First-principles data

With r2SCAN, we obtain for amorphous Fe₅₆Co₁₉W₁₀B₁₅ (at.%) (remark: a learned potential made the glass; this method failed its lab check) a lattice thermal conductivity κ_L at 300 K of 0.76 W/mK.